TcOsLi4O6 in C2
functional: r2SCAN
energy above the convex hull: 38 meV per atom
E_coh: 4.96 eV atom⁻¹
mass per unit volume: 6.41 g cm⁻³
DFT+SOC formation energy: -1.822 eV atom⁻¹

RbSrVBr6 in P-31c
functional: r²SCAN+U+rVV10
energy above the convex hull: 72 meV per atom
mass per unit volume: 3.60 g cm⁻³

La3AlCrS7 in P21
functional: r2SCAN
energy above the convex hull: 0.0 meV per atom
E_coh: 5.32 eV atom⁻¹
mass per unit volume: 4.33 g cm⁻³

YbP5O14 in C2/c
functional: r2SCAN
energy above the convex hull: 0.0 meV per atom
E_coh: 5.41 eV atom⁻¹
mass per unit volume: 3.61 g cm⁻³
DFT+SOC formation energy: -2.477 eV atom⁻¹

HgCs2Po in Fm-3m
functional: r²SCAN+rVV10
energy above the convex hull: 4 meV per atom
E_coh: 2.04 eV atom⁻¹
mass per unit volume: 6.19 g cm⁻³
DFT+SOC formation energy: -0.798 eV atom⁻¹

TiIrBi in F-43m
functional: r2SCAN
energy above the convex hull: 77 meV per atom
E_coh: 5.26 eV atom⁻¹
mass per unit volume: 12.12 g cm⁻³
DFT+SOC formation energy: -0.496 eV atom⁻¹

Bi2Ag2O2SeS in P4mm
functional: r2SCAN
energy above the convex hull: 6 meV per atom
E_coh: 3.39 eV atom⁻¹
mass per unit volume: 8.73 g cm⁻³
DFT+SOC formation energy: -0.598 eV atom⁻¹

PaBiSi2O8 in I-4m2
functional: r2SCAN
energy above the convex hull: 36 meV per atom
E_coh: 6.29 eV atom⁻¹
mass per unit volume: 6.76 g cm⁻³
DFT+SOC formation energy: -2.856 eV atom⁻¹

SnZnSi2O6 in C2/c
functional: r2SCAN
energy above the convex hull: 86 meV per atom
E_coh: 5.46 eV atom⁻¹
mass per unit volume: 4.20 g cm⁻³
DFT+SOC formation energy: -2.343 eV atom⁻¹

Ca2PoF2 in I4/mmm
functional: r2SCAN
energy above the convex hull: 41 meV per atom
E_coh: 4.78 eV atom⁻¹
mass per unit volume: 5.35 g cm⁻³
DFT+SOC formation energy: -3.115 eV atom⁻¹

C16H12N2S3 in P-1
functional: r²SCAN+rVV10
energy above the convex hull: 194 meV per atom
E_coh: 5.13 eV atom⁻¹
mass per unit volume: 1.54 g cm⁻³

Nd(HSeO3)(SeO3)·2H2O in P2_12_12_1
functional: r²SCAN+rVV10
remark: 4f levels left out
energy above the convex hull: 0.0 meV per atom
mass per unit volume: 3.85 g cm⁻³

Ni2PbF6 in P-31m
functional: r²SCAN+U
energy above the convex hull: 16 meV per atom
mass per unit volume: 5.72 g cm⁻³
DFT+SOC formation energy: -2.342 eV atom⁻¹

AlCa11P9 in Iba2
functional: r2SCAN
energy above the convex hull: 0.0 meV per atom
E_coh: 4.04 eV atom⁻¹
mass per unit volume: 2.58 g cm⁻³

V4CaSr3O12 in Cm
functional: r²SCAN+U
energy above the convex hull: 29 meV per atom
mass per unit volume: 5.13 g cm⁻³

Sr3In2Se6O18 in R-3c
functional: r2SCAN
energy above the convex hull: 0.0 meV per atom
E_coh: 4.31 eV atom⁻¹
mass per unit volume: 4.43 g cm⁻³